Simulation summary

At the HSE06 level, NiSnO$_{3}$ (nickel stannate) [R3c] shows an ε$_{inf}$ of 4.28, an index of refraction of 2.07, a n$_{max}$ − n$_{min}$ of 0.022, a sub-bandgap reflectance of 0.121 and an α$_{e}$ of 6.88 Å³ per formula unit. According to HSE06, Y$_{3}$RuO$_{6}$ [R$\bar{3}$] has an ε$_{inf}$ of 4.61, an index of refraction of 2.15, a n$_{max}$ − n$_{min}$ of 0.148, a sub-bandgap reflectance of 0.133 and an α$_{e}$ of 17.0 Å³ per formula unit.